DFT results

We ran MACE-MPA-0+D3(BJ) (machine-learned potential) on Ta4Ir5Bi5 [I-4, tetragonal] and found that its volume of the conventional unit cell (Z = 2) is 619.3 Å³. We ran PBE+SOC on GaP [P-6m2, hexagonal] and found that its volume of the conventional unit cell (Z = 1) is 36.26 Å³.